First-principles data

Zn2HgO3 (C2/m) / MACE-MPA-0 (machine-learned potential) / unit-cell volume (Z = 2): 152.0 Å³ / volume per atom: 12.66 Å³
In3Al2P4Sb (R3m) / HSE06 hybrid DFT / unit-cell volume (hexagonal axes): 754.2 Å³ / number of formula units Z: 3
RbSb3Se5 (P21/c) / r2SCAN+rVV10 / volume of the conventional unit cell (36 atoms): 1082 Å³
Er2SbSe (R-3m) / mBEEF / cell volume V (hexagonal axes, 12 atoms): 338.3 Å³
Ca3MgSnTe5 (Imm2) / r2SCAN+rVV10 / volume of the conventional unit cell (20 atoms): 618.2 Å³
BaSrZr2O6 (Amm2) / PET-MAD-S 1.6+D3(BJ) (machine-learned potential) / cell volume: 286.3 Å³ / number of formula units Z: 2
CsTlIn2Br4 (P2/m) / AM05 / unit cell volume (8 atoms): 315.0 Å³ / volume per atom: 39.38 Å³
ZrIr2Zn (P4/mmm) / MACE-MPA-0 (machine-learned potential) / unit cell volume: 62.99 Å³ / number of formula units Z: 1
KBiF6 (Ia-3) / r2SCAN meta-GGA / cell volume V: 1099 Å³ / number of formula units Z: 8
RbKSb2S4 (C2) / r2SCAN+SOC / conventional cell volume: 505.4 Å³ / number of formula units Z: 2 / volume per atom: 31.59 Å³
ordered Sr0.5Ca0.5O2H (C2/m) / r2SCAN meta-GGA / volume of the conventional unit cell (32 atoms): 405.4 Å³
BaAu3Si (R3m) / BEEF-vdW / unit cell volume (hexagonal axes): 366.4 Å³ / number of formula units Z: 3
GeSbTe2Se (Cmc21) / r2SCAN+rVV10 / conventional cell volume: 583.4 Å³ / number of formula units Z: 4
Ag3Ru4Te8SBr (Pmn21) / r2SCAN+rVV10 / unit-cell volume: 769.1 Å³ / number of atoms in the cell: 34
Fe13Pt3 (P4/mmm) / PET-OMat-S (machine-learned potential) / cell volume V (Z = 1): 203.8 Å³
Rb3Mn2F9 (C2) / r2SCAN+U / unit cell volume: 434.3 Å³ / number of atoms in the cell: 28 / volume per atom: 15.51 Å³
Pd5Zn2Cu (I4/mmm) / HSE06 hybrid DFT / unit-cell volume (16 atoms): 228.4 Å³ / volume per atom: 14.28 Å³
Ba2ZrPtO6 (Fm-3m) / r2SCAN meta-GGA / conventional cell volume: 553.6 Å³ / number of atoms in the cell: 40 / volume per atom: 13.84 Å³
VS2 (R-3m) / optB86b-vdW / conventional cell volume (hexagonal axes, 9 atoms): 154.3 Å³
Ba12Pd6Ag (Im-3) / r2SCAN meta-GGA / volume of the conventional unit cell (Z = 2): 1524 Å³ / volume per atom: 40.11 Å³
MnFe2Ni3 (C2/m) / MEAM (force field) / unit cell volume (Z = 2): 138.3 Å³
GaSe2 (P1) / r2SCAN+rVV10 / unit cell volume: 152.2 Å³ / number of formula units Z: 2
half-Heusler ScNiBi (F-43m) / r2SCAN+rVV10 / conventional cell volume (Z = 4): 236.5 Å³
BaPd3Si (Imma) / r2SCAN meta-GGA / unit-cell volume (20 atoms): 419.0 Å³
BaPbTiSnO6 (F-43m) / DFT (PBE) / volume of the unit cell (Z = 4): 541.1 Å³
MnPd2Al4 (R-3m) / DFT (PBEsol) / cell volume (hexagonal axes): 310.6 Å³ / number of formula units Z: 3
K2Ce(PO4)2 (I41/amd) / vdW-DF2 / volume of the unit cell (Z = 4): 883.0 Å³
NiGaCr4S8 (F-43m) / r2SCAN meta-GGA / volume of the unit cell: 967.7 Å³ / number of atoms in the cell: 56
MgCd3SSe3 (P3m1) / PET-OMat-S (machine-learned potential) / unit-cell volume: 225.6 Å³ / number of formula units Z: 1
Sb4Te2Se (R-3m) / r2SCAN+D4 / unit cell volume (hexagonal axes, Z = 3): 658.1 Å³
Cu3PTe2S2 (Pc) / DFT (PBEsol) / cell volume (16 atoms): 329.3 Å³ / volume per atom: 20.58 Å³
Ti2SnSi3 (Pmmn) / r2SCAN meta-GGA / cell volume: 193.6 Å³ / number of formula units Z: 2 / volume per atom: 16.13 Å³